First-principles data

HfZrO4 [No. 7], complex formed by a scandium-on-hafnium substitution and a titanium-on-hafnium substitution, ordered alloy phase by r²SCAN => binding energy of the complex (positive = bound) for Sc_Hf^0 + Ti_Hf^0 ⇌ (Sc_Hf–Ti_Hf)^0 0.12 eV, binding energy of the complex (positive = bound) for Sc_Hf^- + Ti_Hf^0 ⇌ (Sc_Hf–Ti_Hf)^- 0.07 eV, binding energy of the complex (positive = bound) for Sc_Hf^- + Ti_Hf^- ⇌ (Sc_Hf–Ti_Hf)^2- -0.12 eV, binding energy of the complex (positive = bound) for Sc_Hf^- + Ti_Hf^2- ⇌ (Sc_Hf–Ti_Hf)^3- -0.24 eV
Si, complex formed by substitutional germanium and a lattice vacancy by HSE06 (remark: the host may rearrange around Ge_Si–v_Si(-2); the host may rearrange around v_Si(-2)) => binding energy of the complex (positive = bound) for Fermi level at the conduction band minimum 0.18 eV
alpha-quartz SiO2, complex formed by a carbon-on-silicon substitution and sodium at an interstitial site by PBE0 (remark: C_Si–Na_i can rearrange into a lower defect) => binding energy of the complex (positive = bound) for C_Si^+ + Na_i^+ ⇌ (C_Si–Na_i)^2+ -0.45 eV, binding energy of the complex (positive = bound) for C_Si^0 + Na_i^+ ⇌ (C_Si–Na_i)^+ 0.26 eV
zinc-blende ZnS, complex formed by an aluminum-on-zinc substitution and a sodium-on-zinc substitution by HSE06 => binding energy of the complex (positive = bound) for Al_Zn^+ + Na_Zn^- ⇌ (Al_Zn–Na_Zn)^0 0.50 eV
monoclinic HfO2 [No. 14], complex formed by a nitrogen-on-oxygen substitution and a nitrogen-on-oxygen substitution by PBE0 (remark: N_O–N_O(+6) may not be converged) => binding energy of the complex (positive = bound) for N_O^2+ + N_O^4+ ⇌ (N_O–N_O)^6+ 1.47 eV
wurtzite BeO [P63mc], Li on Be's site next to a vacancy of O by HSE06 => binding energy of the complex (positive = bound) for Li_Be^- + V_O^2+ ⇌ (Li_Be–V_O)^+ 1.75 eV, binding energy of the complex (positive = bound) for Li_Be^- + V_O^+ ⇌ (Li_Be–V_O)^0 1.18 eV, binding energy of the complex (positive = bound) for Li_Be^- + V_O^0 ⇌ (Li_Be–V_O)^- 0.29 eV
α-Al2O3, complex formed by a chlorine-on-oxygen substitution and an aluminum-site vacancy by HSE06 (remark: Cl_O–v_Al(+2) can rearrange into a lower defect; Cl_O–v_Al can rearrange into a lower defect; the host may rearrange around v_Al(+1); v_Al can rearrange into a lower defect) => binding energy of the complex (positive = bound) for Cl_O^+ + V_Al^+ ⇌ (Cl_O–V_Al)^2+ 2.81 eV
monoclinic Ga2O3, complex formed by a carbon-on-oxygen substitution and lithium at an interstitial site by PBE0 (remark: the host may rearrange around C_O–Li_i(+4)) => binding energy of the complex (positive = bound) for C_O^3+ + Li_i^+ ⇌ (C_O–Li_i)^4+ -0.90 eV